Crystal	Space group	Method	Result
Ga2ZnTeSe3	P1	r2SCAN+rVV10	mean phonon frequency (Zn) 143 cm-1; mean phonon frequency (Ga) 174 cm-1; mean phonon frequency (Te) 117 cm-1; mean phonon frequency (Se) 152 cm-1
Ba2CaO3	P-3m1	r2SCAN	mean phonon frequency (Ba) 100 cm-1; mean phonon frequency (Ca) 181 cm-1; mean phonon frequency (O) 256 cm-1
WNiMg2O6	R3	r2SCAN+U	mean phonon frequency (Mg) 325 cm-1; mean phonon frequency (Ni) 213 cm-1; mean phonon frequency (W) 192 cm-1; mean phonon frequency (O) 465 cm-1
Ti6Ge5	Ibam	r2SCAN	mean phonon frequency (Ti) 225 cm-1; mean phonon frequency (Ge) 179 cm-1
half-Heusler IrZrAs	-	r2SCAN	mean phonon frequency (Zr) 203 cm-1; mean phonon frequency (Ir) 124 cm-1; mean phonon frequency (As) 177 cm-1
SnCdAg2Te4	I-42m	r2SCAN+rVV10	mean phonon frequency (Ag) 80 cm-1; mean phonon frequency (Cd) 90 cm-1; mean phonon frequency (Sn) 128 cm-1; mean phonon frequency (Te) 106 cm-1
HfGd2O5	C2/c	r2SCAN	mean phonon frequency (Gd) 139 cm-1; mean phonon frequency (Hf) 157 cm-1; mean phonon frequency (O) 401 cm-1
CrCaP2O7	P-1	r2SCAN+U	mean phonon frequency (Ca) 196 cm-1; mean phonon frequency (Cr) 229 cm-1; mean phonon frequency (P) 645 cm-1; mean phonon frequency (O) 519 cm-1
Sr2ScTaO6	P21/c	r2SCAN	mean phonon frequency (Sr) 128 cm-1; mean phonon frequency (Sc) 301 cm-1; mean phonon frequency (Ta) 183 cm-1; mean phonon frequency (O) 401 cm-1
SrTi(PO4)2	C2/c	r2SCAN	mean phonon frequency (Sr) 116 cm-1; mean phonon frequency (Ti) 328 cm-1; mean phonon frequency (P) 639 cm-1; mean phonon frequency (O) 507 cm-1
Nb5Ge3	I4/mcm	r2SCAN	mean phonon frequency (Nb) 179 cm-1; mean phonon frequency (Ge) 195 cm-1
EuB4O7	Pmn21	r2SCAN	mean phonon frequency (Eu) 100 cm-1; mean phonon frequency (B) 843 cm-1; mean phonon frequency (O) 601 cm-1
CuPt-ordered GaInAs2	R3m	r2SCAN+rVV10	mean phonon frequency 162 cm-1; Debye temperature of the mean phonon frequency 311 K; widest phonon gap 0 cm-1; zero point energy 30.2 meV/atom; isochoric specific heat at 298 K 0.281 J/(g K)
Hf6ScN8	Fm-3m	r2SCAN	mean phonon frequency (Sc) 333 cm-1; mean phonon frequency (Hf) 146 cm-1; mean phonon frequency (N) 506 cm-1
TmO2H2Cl	P21/m	r2SCAN+rVV10	mean phonon frequency (Tm) 131 cm-1; mean phonon frequency (O) 446 cm-1; mean phonon frequency (H) 1647 cm-1; mean phonon frequency (Cl) 173 cm-1
GeAs2Te4	Pnma	r2SCAN+rVV10	mean phonon frequency (Ge) 111 cm-1; mean phonon frequency (As) 125 cm-1; mean phonon frequency (Te) 94 cm-1
diaspore (AlO2H)	-	r2SCAN	mean phonon frequency (Al) 430 cm-1; mean phonon frequency (O) 529 cm-1; mean phonon frequency (H) 1699 cm-1
GaFeSbO6	C2/c	r2SCAN+U	mean phonon frequency 373 cm-1; Debye temperature of the mean phonon frequency 716 K; widest phonon gap 13 cm-1; zero point energy 69.4 meV/atom; isochoric specific heat at 298 K 0.491 J/(g K)
CsNa2Be6B5O15	C2	r2SCAN	mean phonon frequency (Cs) 48 cm-1; mean phonon frequency (Na) 177 cm-1; mean phonon frequency (Be) 696 cm-1; mean phonon frequency (B) 926 cm-1; mean phonon frequency (O) 541 cm-1
CuGd2O4	Cmce	r2SCAN	mean phonon frequency (Gd) 139 cm-1; mean phonon frequency (Cu) 212 cm-1; mean phonon frequency (O) 392 cm-1
KPrF4	Pnma	r2SCAN	mean phonon frequency (K) 143 cm-1; mean phonon frequency (Pr) 154 cm-1; mean phonon frequency (F) 265 cm-1
Cs3Re3S4I4	Fm-3m	r2SCAN+rVV10	mean phonon frequency (Cs) 51 cm-1; mean phonon frequency (Re) 202 cm-1; mean phonon frequency (S) 296 cm-1; mean phonon frequency (I) 69 cm-1
CaZn2Ti2O7	Imm2	r2SCAN	mean phonon frequency (Ca) 200 cm-1; mean phonon frequency (Zn) 174 cm-1; mean phonon frequency (Ti) 352 cm-1; mean phonon frequency (O) 430 cm-1
Ba5B4TeO14	P4/mnc	r2SCAN	mean phonon frequency (Ba) 100 cm-1; mean phonon frequency (B) 881 cm-1; mean phonon frequency (Te) 244 cm-1; mean phonon frequency (O) 451 cm-1
Na2Zn(PO4)(OH)	P21/c	r2SCAN	mean phonon frequency (Na) 189 cm-1; mean phonon frequency (Zn) 186 cm-1; mean phonon frequency (H) 1711 cm-1; mean phonon frequency (P) 634 cm-1; mean phonon frequency (O) 477 cm-1
Co2DyB2	I4/mmm	r2SCAN	mean phonon frequency (Dy) 112 cm-1; mean phonon frequency (Co) 274 cm-1; mean phonon frequency (B) 528 cm-1
MnCs3Cl5	I4/mcm	r2SCAN+U+rVV10	mean phonon frequency (Cs) 56 cm-1; mean phonon frequency (Mn) 176 cm-1; mean phonon frequency (Cl) 130 cm-1
GaBaSb	P3m1	r2SCAN+rVV10	mean phonon frequency (Ba) 85 cm-1; mean phonon frequency (Ga) 135 cm-1; mean phonon frequency (Sb) 99 cm-1
Ga2BaO3S	Imm2	r2SCAN	mean phonon frequency (Ba) 88 cm-1; mean phonon frequency (Ga) 236 cm-1; mean phonon frequency (O) 420 cm-1; mean phonon frequency (S) 262 cm-1
InAlSe3	Cmc21	r2SCAN+rVV10	mean phonon frequency (In) 111 cm-1; mean phonon frequency (Al) 305 cm-1; mean phonon frequency (Se) 143 cm-1
Pd3Sr2O8	C2/m	r2SCAN	mean phonon frequency (Sr) 148 cm-1; mean phonon frequency (Pd) 259 cm-1; mean phonon frequency (O) 448 cm-1
Li2U3O15P2	I41/amd	r2SCAN	mean phonon frequency (Li) 370 cm-1; mean phonon frequency (U) 149 cm-1; mean phonon frequency (P) 638 cm-1; mean phonon frequency (O) 448 cm-1